Within r2SCAN, Dy1 P1 S4 (I4₁/acd, tetragonal) (at 600 K) is found to have a frequency below which heat is carried (50%) of 29 cm-1 and a frequency below which heat is carried (90%) of 60 cm-1.

Within HSE06 with spin–orbit coupling, hole transport in barium yttrium oxide (Cmcm, orthorhombic) is found to have a highest power factor over relaxation time (300 K) of 21 ×10¹⁰ W/(m K² s), a highest power factor over relaxation time (600 K) of 31 ×10¹⁰ W/(m K² s) and a highest power factor over relaxation time (900 K) of 32 ×10¹⁰ W/(m K² s).

B1 cadmium monosulfide was studied in r2SCAN, where its electrons per atom (filled shells, Cd 4d) equals 10, its band centre from the valence band top (filled shells, Cd 4d) equals -7.87 eV, its electrons per atom (filled shells, S 3p) equals 5.2 and its band centre from the valence band top (filled shells, S 3p) equals -2.18 eV.

amorphous As49Se51 was studied in a learned potential, where its density equals 4.270 g/cm³, its number density equals 33.404 atoms/nm³ and its mean coordination equals 2.503.

Within r2SCAN with spin–orbit coupling, free carriers (electrons) in Pd1 Sr1 (Cmcm, orthorhombic) (remark: The undoped crystal's own electrons and holes change the coefficient by 10 μV/K or more up to 10²⁰ per cm³ at 300 K, up to 10²¹ at 600 K and up to 10²¹ at 900 K, and the second set's often at heavier doping and lower temperature too. Those values hang on the overlap, and on giving electrons and holes the same relaxation time) is found to have a Seebeck coefficient at 600 K (doping 1e+18 per cm³) of -14 μV/K, a Seebeck coefficient at 600 K (doping 1e+19 per cm³) of -15 μV/K, a Seebeck coefficient at 600 K (doping 1e+20 per cm³) of -21 μV/K and a Seebeck coefficient at 600 K (doping 1e+21 per cm³) of -46 μV/K.

ordered Rb₁.₅Na₀.₅ZnH₄ (P3̄m1, trigonal) was studied in HSE06, where its theoretical least direct gap equals 5.02 eV and its theoretical band gap with spin-orbit coupling equals 4.96 eV.

PdPtF6 (P21/c) was studied in r2SCAN, where its isochoric specific heat at 298 K equals 0.396 J/(g K).

Within r2SCAN, the (001) surface of YNi2Zn4 (P42/mnm) (6.0 Å film) is found to have a surface energy of 1.49 J/m².

Within r2SCAN+U+rVV10, Br5 I1 Rb2 V1 (Imm2, orthorhombic) is found to have an other spins edge below the valence band top of 0.02 eV and an other spins edge above the conduction band bottom of 1.00 eV.

Ce1 Cs3 S6 Sc2 (C2/m, monoclinic) was studied in r2SCAN+rVV10, where its site moments (Ce) equals 0.99 μB.

Within r2SCAN, mullite-type Al₅O₆(BO₃) is found to have a powder d of 0.22 pm/V, a largest d with pump and harmonic polarised alike of 0.33 pm/V and a Miller ratio of 0.056 pm/V.

Rh1 Ta1 (P4/mmm, tetragonal) was studied in PBEsol, where its volume equals 15.4 Å³ per atom.

Within r2SCAN, ZrPtGe (Pnma) is found to have a nearest neighbours (Pt–Ge) of 2.53 Å and a nearest neighbours (Zr–Ge) of 2.78 Å.

Au2 In1 Te4 (I4₁/amd, tetragonal) was studied in r2SCAN+rVV10, where its formation energy equals -0.10 eV per atom.

In1 Pd2 Ti1 Zn2 (P3̄m1, trigonal) was studied in r2SCAN, where its plasma frequency equals 3.34 eV, its rms Fermi velocity equals 3.13 ×10⁵ m/s, its resistivity times mean free path equals 15.3 ×10⁻¹⁶ Ω m², its lowest plasma frequency equals 2.91 eV, its highest plasma frequency equals 3.53 eV and its resistivity times mean free path along best axis equals 14.0 ×10⁻¹⁶ Ω m².

NaGa2VO6 (C2/c) was studied in r2SCAN, where its electron density of states mass equals 2.4 m_e, its effective density of conduction states at 300 K equals 9.3e+19 per cm³, its distance to the next conduction band equals 0.17 eV, its hole mass equals 22 m_e, its hole density of states mass equals 20 m_e and its effective density of valence states at 300 K equals 2.2e+21 per cm³.

Within HSEsol, C1 Hf2 (P3̄m1, trigonal) is found to have a theoretical band gap of 0.00 eV.

Within PBEsol on HSE06 bands with spin–orbit coupling, B1 Ga1 P2 (R3m, rhombohedral) (remark: doubtful) is found to have a hole mobility at 300 K (along c) of 268.4 cm²/(V s).

Free carriers (electrons) in BaNpO₄(OH)·H₂O (P1̄, triclinic) was studied in HSE06 with spin–orbit coupling (remark: The electrons are so heavy that they may hop rather than move in bands, which the calculation assumes), where its Seebeck coefficient at 300 K (doping 1e+18 per cm³) equals -771 μV/K, its Seebeck coefficient at 300 K (doping 1e+19 per cm³) equals -573 μV/K, its Seebeck coefficient at 300 K (doping 1e+20 per cm³) equals -373 μV/K and its Seebeck coefficient at 300 K (doping 1e+21 per cm³) equals -166 μV/K.

Within r2SCAN, Ti8ON7 (Fm-3m) (at 300 K) (remark: metallic, and in good metals electrons carry most of the heat; the lattice part leaves out scattering by electrons, so may be too high) is found to have an electronic thermal conductivity by Wiedemann Franz at 300 K of 23 W/(m K), a lattice thermal conductivity of 38 W/(m K), an isotopically pure lattice thermal conductivity of 40 W/(m K), a lattice thermal conductivity in 100 nm grains of 15 W/(m K), a lattice thermal diffusivity of 12 mm²/s, an isochoric heat capacity of 3.21 MJ/(m³ K) and a heat capacity weighted anharmonic linewidth percent of frequency of 1.1.

Within HSE06, an Al_Si center in 6H-carborundum (site 2a at 0 0 0) (remark: further charges may be stable) is found to have a transition level above valence band (0/-1) of 0.43 eV and a transition level below conduction band (0/-1) of 2.49 eV. Measurements on SiC (6H, P63mc) find a defect level above the valence band of 239 meV, or 0.239 eV (for Al, acceptor, h site (Si site)) and a defect level above the valence band of 220 meV (for Al, acceptor).

An isolated W solute atom in rock salt zirconium(III) nitride (Fm3̄m, cubic) was studied in r2SCAN (remark: it replaces Zr), where its heat of solution at saturation equals 1.34 eV and its change of volume equals -4.4 Å³ per solute atom.

ordered Sr₃.₅Ca₀.₅PdO₆ (R32, rhombohedral) was studied in r2SCAN, where its vibrational free energy (50 K) equals 53 meV/atom, its vibrational free energy (100 K) equals 51 meV/atom, its vibrational free energy (200 K) equals 40 meV/atom, its vibrational free energy (298 K) equals 21 meV/atom, its vibrational free energy (600 K) equals -78 meV/atom and its vibrational free energy (1000 K) equals -266 meV/atom.

ScTiCo2 (P4/mmm) was studied in HSE06 (remark: doubtful), where its theoretical band gap equals 0.00 eV.